Simulation summary

1. PbHCl (space group P4/nmm), on the lattice of PbFCl: GLLB-SC calculated direct band gap 3.837 eV
2. rhombohedral ordered Mg₀.₅Zn₀.₅Se (space group R3m, rhombohedral): optB88-vdW direction-averaged hole mass mh (harmonic mean) 0.298 m₀